According to r²SCAN, CrFeNi4O8 in C2/m (remark: another spin order may be lower) has a total magnetic moment per formula unit of 6.01 μB.
At the r²SCAN level, Y3MnCo8 in R-3m shows a magnetic moment of 13.85 μB/formula unit.
At the r²SCAN level, Ca2SnO4 (dicalcium stannate) in Pbam shows a total magnetic moment of 0.00 μB per formula unit.
At the r²SCAN level, Hf3SiN in Cmcm shows a total magnetic moment of 0.00 μB per formula unit.